First-principles data

We ran r2SCAN with HSE06 band edges on Sr on Zr's site in SrZr4(PO4)6 [R-3] (site 6c at 0 0 0.15) (remark: further charges may be stable) and found that its E<sub>ZPL</sub> (electron capture, initial charge -1) is 4.12 eV, its E<sub>rel</sub> (e⁻ capture at q = -1) is 1.56 eV, its mean phonon energy ħω for electron capture at q = -1 is 82 meV, its Huang–Rhys factor S (lower bound, electron capture, q = -1) is 18.9, its classical CC-diagram barrier to nonradiative electron trapping by a defect of charge -1 is 1.05 eV and its E<sub>em</sub> (radiative e⁻ capture, initial charge -1) is 2.56 eV.
We ran DFT-r2SCAN on Mg3Al [I4/mmm] and found that its 400–700 nm absorption cross section per volume of a sphere in water in the small-particle limit is 5.2 μm²/μm³ and its 700–1350 nm absorption cross section per volume of a sphere in water in the small-particle limit is 1.3 μm²/μm³.
We ran DFT-r2SCAN on orthorhombic Ca<sub>3</sub>Mg<sub>2</sub> [Fdd2] and found that its maximum ρλ over the transport axes is 17.6 ×10⁻¹⁶ Ω m².
When tetragonal CuHfNi [I4mm] is calculated with r2SCAN+rVV10, the basal-plane ρλ is 12.72 10⁻¹⁶ Ω m² and the ρ × λ parallel to the c axis is 17.55 10⁻¹⁶ Ω m².